Simulation summary

crystal & space group & theory & volume of the unit cell (hexagonal axes) [Å³] & number of formula units Z \\
\hline
Cd2SrBa & R3m & r²SCAN & 511.6 & 3 \\